Simulation summary

## Au3Rh3Sc2 (space group Pmmm)
r²SCAN+rVV10 results
unit cell volume: 127.1 Å³
number of formula units Z: 1